SevenNet-0 (machine-learned potential) predicts that PdNi2SnIn6 (Pm) (remark: doubtful: it relaxed to a cell whose proportions differ from the given one's by over 8%) has a unit cell volume of 215.0 Å³ and a number of formula units Z of 1.